Computed values

Compound  Symmetry  Method  Result
ZrV2C2  R-3m  AM05  unit-cell volume (hexagonal axes, Z = 3) 173.6 Å³
tetragonal Ti₂MoAl  P4₂/mmc, #131  DFT-PBEsol  unit cell volume (8 atoms) 124.6 Å³